Calculated properties

According to r2SCAN+rVV10, tetragonal SrTiN<sub>2</sub>(001) on rhombohedral LaAlO<sub>3</sub>(01-12) has a shortest interfacial contact distance of 2.34 angstrom.
According to r2SCAN+rVV10, orthorhombic Zn<sub>2</sub>SnO<sub>4</sub>(100) [spinel (110)] on MoSi2-type OsAl<sub>2</sub>(101) has a W<sub>sep</sub> of 3.07 J/m^2, a shortest interfacial contact distance of 1.74 angstrom and an interface dipole Δ of 0.31 eV.
At the r2SCAN+rVV10 level, orthorhombic Hf<sub>3</sub>Zn<sub>5</sub> (#63) shows a mass density of 10.77 g/cm^3, a formation energy ΔE<sub>cp</sub> relative to the most competing phases of 40 meV atom⁻¹, a cohesive energy of the solid of 3.81 eV/atom and a density of states at the Fermi energy of 0.51 per eV per atom.
According to DFT-PBEsol, trigonal ordered Mg<sub>0.5</sub>Zn<sub>0.5</sub>O (#164) (5 GPa) has a lowest optical phonon frequency at Γ (imaginary shown as negative) of 87.52 cm^-1, a mean phonon thermal conductivity κ<sub>ph</sub> at a temperature of 300 K of 8.195 W m-1 K-1, a κ<sub>L</sub> perpendicular to c at room temperature of 9.780 W m-1 K-1, a κ<sub>L</sub>,c(300 K) of 5.026 W m-1 K-1 and an isotopically pure lattice thermal conductivity κ<sub>pure</sub> at room temperature, averaged over x, y and z of 8.395 W m-1 K-1.
According to DFT (LDA), monoclinic ordered In<sub>0.75</sub>Al<sub>0.25</sub>P<sub>0.5</sub>Sb<sub>0.25</sub>As<sub>0.25</sub> (#8) (remark: doubtful: the gap is so narrow that the bands may be inverted) has a CBM effective mass of 0.05 m₀.
At the DFT-r2SCAN level, rhombohedral KSb(PO<sub>4</sub>)<sub>2</sub> (#148) shows a CBM effective mass of 1.10 m₀.
At the r2SCAN with HSE06 band edges level, the H<sub>i</sub> defect in monoclinic TbHo<sub>3</sub>S<sub>6</sub> (#11) (remark: 4f levels left out) shows a (-/+) thermodynamic transition level above the valence band edge of 1.53 eV and a (-/+) thermodynamic transition level below the conduction band edge of 0.36 eV.
At the DFT-PBEsol level, triclinic FeN<sub>4</sub> (#2) (-3% biaxial strain in (001), no Poisson relaxation) shows a lowest optical phonon frequency at Γ (imaginary shown as negative) of 382.8 cm^-1.
According to DFT-HSE06, orthorhombic ordered SrMn<sub>2</sub>Sn<sub>0.5</sub>Si<sub>1.5</sub> (#38) has a mean density of states in a window of roughly ±0.2 eV centred on E<sub>F</sub> of 0.307 states/eV per atom, a near-E<sub>F</sub> spin polarization of 17.24 % and a largest local magnetic moment (spin contribution) of 3.803 μB.
According to DFT-r2SCAN, orthorhombic Rb<sub>2</sub>VCl<sub>3</sub>F (#71) (+2.4% strain applied along the [001] axis) (remark: not the ground state) has a net spin moment of 0.43 μB per atom.
At the DFT-r2SCAN level, BaAl2O(BO3)2 (R32) shows a formation energy of -3.06 eV/atom.
According to r2SCAN+rVV10, SnAsN (P21/c) has a main component V<sub>zz</sub> of the EFG tensor at N of -11.3 ×10²¹ V/m², an asymmetry parameter η of the N EFG tensor of 0.01, a magnitude of the N quadrupole coupling constant of 5.60 MHz and a highest-frequency N NQR line of 4.21 MHz.
At the r2SCAN+rVV10 level, monoclinic La<sub>3</sub>Sc<sub>2</sub>Se<sub>7</sub> (#12) shows an elastic constant C<sub>44</sub> of 33.9 GPa, an elastic constant C<sub>55</sub> of 26.6 GPa, an elastic constant C<sub>66</sub> of 47.5 GPa, an elastic constant C<sub>15</sub> of 0.2 GPa, an elastic constant C<sub>25</sub> of -0.6 GPa and an elastic constant C<sub>35</sub> of 5.3 GPa.
At the r2SCAN+rVV10 level, Ba5P4 (Pnma) shows a formation energy of -1.29 eV/atom.
At the DFT-r2SCAN level, Cs2RbCo(CN)6 (P21/c) shows a G of 5.1 GPa, a Young's modulus (Y) of 13.8 GPa, a Poisson's ratio ν of 0.35, a mass density of 2.63 g/cm^3, a hydrostatic bulk modulus of 15.2 GPa and a universal anisotropy of 0.98.
According to DFT-PBEsol, Z-phase TaCrN (P4/nmm) (+1.5% biaxial strain in the (001) plane, other dimensions held) has a lowest optical phonon frequency at Γ (imaginary shown as negative) of 104.1 cm^-1.